r2SCAN meta-GGA predicts that V3SrO9 (space group No. 20) has a density of 2.89 g/cm³, an energy above competing phases of 127 meV/atom and a cohesive energy of 5.68 eV/atom.